Sn6Ti10B (P-31m, No. 162) by r2SCAN meta-GGA => energy above the convex hull 0.0 meV/atom, cohesive energy 4.75 eV per atom, density of states at the Fermi level 0.73 per eV per atom, Sommerfeld constant without mass enhancement 29.2 mJ/(mol K²), mass per unit volume 6.52 g cm⁻³, ΔEf with SOC -0.479 eV per atom
amorphous germanium titanium oxide (Ge0.68Ti0.32O2) by r2SCAN+rVV10 (remark: a learned potential made the glass) => phonon contribution to the entropy at 300 K 2.27 k_B per atom, zero-point vibrational energy (ZPVE) 78.0 meV/atom
Sn3SrBa4O12 (Im-3m, No. 229) by r2SCAN meta-GGA => energy above the convex hull 126 meV/atom, cohesive energy 5.03 eV per atom, density of states at the Fermi level 0.53 per eV per atom, Sommerfeld constant without mass enhancement 25.0 mJ/(mol K²), mass per unit volume 6.30 g cm⁻³, ΔEf with SOC -2.336 eV per atom
Sc2PSe (R-3m, No. 166) by r2SCAN meta-GGA => energy above the convex hull 12 meV/atom, cohesive energy 5.34 eV per atom, density of states at the Fermi level 0.39 per eV per atom, Sommerfeld constant without mass enhancement 3.72 mJ/(mol K²), mass per unit volume 4.23 g cm⁻³
Sr4SSe3 (P4/mmm, No. 123) by PET-OMAD-S (machine-learned potential) => lowest zone-center optical phonon frequency (negative if imaginary) 48.70 cm-1, mean linear thermal expansivity at 300 K 16.31 ×10⁻⁶ K⁻¹, basal-plane linear expansion coefficient α⊥ at 300 K 16.80 ×10⁻⁶ K⁻¹, CTE ∥ c at 300 K 15.35 ×10⁻⁶ K⁻¹, overall Grueneisen parameter (T = 300 K) 1.667, Cp at 300 K 197.84 J/(mol K)
Mg2Cu3SbO6 (R-3c, No. 167) by r2SCAN meta-GGA => S_vib at 50 K 20 J/(mol K), S_vib at 100 K 66 J/(mol K), S_vib at 200 K 160 J/(mol K), S_vib at 298 K 241 J/(mol K), S_vib at 600 K 420 J/(mol K), S_vib at 1000 K 565 J/(mol K)
Ba2Zn3Al5 (Ibam) by r2SCAN meta-GGA => energy above the convex hull 14 meV/atom, cohesive energy 2.92 eV per atom, density of states at the Fermi level 0.39 per eV per atom, Sommerfeld constant without mass enhancement 9.2 mJ/(mol K²), mass per unit volume 4.44 g cm⁻³
Zn2InGa2 (I4/mmm) by r2SCAN meta-GGA => energy above the convex hull 55 meV/atom, cohesive energy 2.15 eV per atom, density of states at the Fermi level 0.28 per eV per atom, Sommerfeld constant without mass enhancement 3.30 mJ/(mol K²), mass per unit volume 6.92 g cm⁻³
Zn3Cu4Mg2 (C2/m, No. 12) by r2SCAN meta-GGA => energy above the convex hull 102 meV/atom, cohesive energy 2.67 eV per atom, density of states at the Fermi level 0.25 per eV per atom, Sommerfeld constant without mass enhancement 5.31 mJ/(mol K²), mass per unit volume 6.69 g cm⁻³
Pu3K5O12 (P-62m, No. 189) by r2SCAN+U => energy above the convex hull 15 meV/atom, density of states at the Fermi level 0.04 per eV per atom, Sommerfeld constant without mass enhancement 2.2 mJ/(mol K²), mass per unit volume 5.44 g cm⁻³, total DOS at the Fermi energy calculated with SOC 0.05 per eV per atom
Ti2GaO (P63/mmc) by PBEsol+DMFT => γ 8.120 mJ/(mol K²)
Pt5Ni5Fe2 (C2/m, No. 12) by r2SCAN meta-GGA => energy above the convex hull 46 meV/atom, cohesive energy 5.27 eV per atom, density of states at the Fermi level 0.73 per eV per atom, Sommerfeld constant without mass enhancement 20.5 mJ/(mol K²), mass per unit volume 14.68 g cm⁻³, ΔEf with SOC -0.179 eV per atom